Calculated properties

We ran HSE06 on trigonal BaMnOsO6 (#163) and found that its net magnetization is 0.33 μB per atom.

When orthorhombic Gd3Mg2Au3Al (#38) is calculated with r2SCAN, the ρλ along the worst axis is 38.7 ×10⁻¹⁶ Ω m².

When free carriers (electrons) in monoclinic Ba4O3F2 (#12) is calculated with r²SCAN + SOC, the thermopower at 600 K for a doping level of 1e+18 cm⁻³ is -612 uV/K, the thermopower at 600 K for a doping level of 1e+19 cm⁻³ is -415 uV/K, the thermopower at 600 K for a doping level of 1e+20 cm⁻³ is -223 uV/K and the thermopower at 600 K for a doping level of 1e+21 cm⁻³ is -56 uV/K.

We ran r²SCAN+rVV10 on W(100) (Im-3m) deposited on HfC(100) (Fm-3m), fit 2 and found that its interfacial work of separation is 6.15 J/m^2, its minimum interfacial distance is 2.07 Å and its work function of W minus that of HfC is 0.0297 eV.

When tetragonal Hf2MoPd (#123) is calculated with PBEsol+DMFT, the largest lasting magnetic moment of any d shell in the paramagnetic regime is 0.130 Bohr magnetons, the largest instantaneous d-shell magnetic moment is 1.713 Bohr magnetons and the effective mass enhancement is 1.066.

When orthorhombic BaYCo4O7 (#36) is calculated with r²SCAN+U, the E_hull is 9 meV per atom and the density ρ is 5.34 g/cc.

We ran r2SCAN on rhombohedral MgHfAs2 (#166) and found that its volume-normalized absorption cross section of a small nanosphere in water (400–700 nm) is 15 μm²/μm³ and its volume-normalized absorption cross section of a small nanosphere in water (700–1350 nm) is 1.8 μm²/μm³.

We ran r²SCAN with HSE06 band edges on O on As's site in ZnSnAsP (I212121) (in the growth that favours it most) and found that its defect formation energy at the valence band maximum (q = +1) is 1.37 eV, its defect formation energy at the valence band maximum (q = 0) is 2.14 eV, its defect formation energy at the valence band maximum (q = -1) is 2.66 eV and its defect formation energy at the valence band maximum (q = -2) is 4.26 eV.

We ran Stillinger-Weber (force field) on cubic Cd4SSe3 (#215) and found that its volume per atom is 26.9 Å^3/atom.

When Li2MgSnS4 (Pmn21) is calculated with r²SCAN+rVV10, the shear modulus is 17 GPa and the Young modulus is 44 GPa.

When free carriers (electrons) in orthorhombic NaTa3N5 (#63) is calculated with HSE06 + SOC, the thermopower at room temperature for a doping level of 1e+18 cm⁻³ is 5 uV/K, the thermopower at room temperature for a doping level of 1e+19 cm⁻³ is 5 uV/K and the thermopower at room temperature for a doping level of 1e+20 cm⁻³ is 5 uV/K.

We ran PBEsol0 on rhombohedral LiYTi2O6 (#146) ([11-20] axis strained by +1%, remaining dimensions unchanged) and found that its calculated lowest direct bandgap is 5.554 eV.

We ran r²SCAN+rVV10 on PtCoO2(0001) (R-3m) deposited on TiO2(101) (I41/amd) and found that its minimum interfacial distance is 1.95 Å and its potential step due to the interface dipole is -0.415 eV.

We ran BEEF-vdW on orthorhombic Hf2WTiSi4 (#25) and found that its calculated E_gap is 0.00 eV.

We ran PBEsol on the (11-20) surface of Ag2Cu7 (R-3) (6.8 Å film) and found that its surface energy σ is 1.54 J/m^2.

We ran r2SCAN on cubic ScFeCo4 (#216) and found that its zz component of the Sc electric-field-gradient tensor in its principal axis system is 0.00 ×10²¹ V/m², its zz component of the Fe electric-field-gradient tensor in its principal axis system is 0.00 ×10²¹ V/m², its zz component of the Co electric-field-gradient tensor in its principal axis system is -5.87 ×10²¹ V/m², its ηQ(Co) is 0.00, its Co quadrupolar coupling magnitude is 59.7 MHz and its max. NQR freq. (Co) is 12.8 MHz.

When hexagonal MoBr3 (#193) is calculated with r²SCAN+U+rVV10 and HSE06, the static relative permittivity is 5.1.

When C19H20O4 (P1) is calculated with r²SCAN+rVV10, the K/μ is 3.10, the longitudinal wave speed cL is 3.70 km s⁻¹, the transverse acoustic velocity is 1.76 km s⁻¹, the average sound velocity is 1.98 km s⁻¹, the TD is 288 K and the κ_min is 0.96 W/m-K.

When C4H4AgF4N2NbO (Cmce) is calculated with r²SCAN+rVV10, the hole effective mass along the a axis is 1.2 m_e, the hole effective mass along [010] is 2.9 m_e and the c-axis hole effective mass is 3.0 m_e.

We ran r2SCAN on Ca2Zn3Al5 (Ibam) and found that its second-order elastic constant C11 is 122 GPa, its second-order elastic constant C12 is 45.8 GPa, its second-order elastic constant C13 is 46.1 GPa, its second-order elastic constant C22 is 114 GPa, its second-order elastic constant C23 is 30.7 GPa and its second-order elastic constant C33 is 116 GPa.

We ran r²SCAN+U on trigonal LaCoSeO6 (#149) (calculated at 300 K) and found that its κph is 10 W/m-K, its isotope-pure lattice thermal conductivity (LTC) is 10 W/m-K, its lattice thermal conductivity κL for 100 nm grains is 7.1 W/m-K, its phonon thermal diffusivity Dph is 4.1 mm²/s, its CV per unit volume is 2.45 MJ/(m³ K) and its heat-capacity-weighted phonon–phonon linewidth in per cent of frequency is 0.87.

We ran HSE06 + SOC on ZnO/Mg0.25Cd0.25Zn0.5O, strained to Cd0.25Zn0.75O (0001) and found that its ΔEc (Mg0.25Cd0.25Zn0.5O relative to ZnO) is -0.161 eV, its calculated band gap of ZnO is 2.47 eV and its calculated band gap of Mg0.25Cd0.25Zn0.5O is 2.43 eV.

We ran HSE06 on DyNi(SO4)(OH)3 (Pnma) (remark: 4f moments left out) and found that its highest Ni on-site moment magnitude within atom-centered spheres is 1.72 Bohr magnetons.

We ran r2SCAN on monoclinic BiInGa2S6 (#15) (calculated at 300 K) and found that its frequency at 50% cumulative lattice thermal conductivity is 25 cm⁻¹ and its frequency at 90% cumulative lattice thermal conductivity is 113 cm⁻¹.

We ran PBEsol on trigonal CaZn2P2 (#164) ([11-20] axis strained by +4.5%, remaining dimensions unchanged) and found that its ΔE vs. the undeformed cell is 17.07 meV per atom and its uniaxial stress (tension positive) is 6.236 GPa.

When the (113) surface of LiPt4CuZnAl (P4/mmm) is calculated with PBEsol, the surface energy σ is 1.70 J/m^2.

When tetragonal ZrTi4In3 (#123) is calculated with r2SCAN (remark: metallic, and in good metals electrons carry most of the heat), the K/μ is 2.17, the longitudinal wave speed cL is 4.86 km s⁻¹, the transverse acoustic velocity is 2.60 km s⁻¹, the average sound velocity is 2.90 km s⁻¹, the TD is 320 K and the κ_min is 0.77 W/m-K.

When the hexagonal HoScB4(10-11) surface (#191) is calculated with r2SCAN, the work function Φ is 3.39 eV.

We ran r²SCAN+U on rhombohedral ScWF6 (#148) and found that its K/μ is 0.71, its longitudinal wave speed cL is 2.70 km s⁻¹, its transverse acoustic velocity is 1.89 km s⁻¹, its average sound velocity is 2.05 km s⁻¹, its TD is 247 K and its κ_min is 0.59 W/m-K.

We ran r²SCAN+rVV10 on ErW(CN)8·4H2O (P4/nmm) and found that its shear modulus is 16.8 GPa, its Young modulus is 44.0 GPa, its Poisson's ratio is 0.31, its density ρ is 2.53 g/cc, its inverse volume compressibility is 37.8 GPa and its elastic anisotropy (universal index) is 2.3.

When CuNiCr2O8 (C2/m) is calculated with r²SCAN+U, the occupation n_2p per O atom is 4.7 and the occupied O 2p band center relative to the valence band maximum is -3.05 eV.

We ran r²SCAN+rVV10 on orthorhombic CsCeCdSe3 (#63) (calculated at 300 K) and found that its lattice thermal conductivity along the a axis is 1.8 W/m-K, its lattice thermal conductivity along [010] is 0.54 W/m-K and its lattice part of the thermal conductivity along c is 1.1 W/m-K.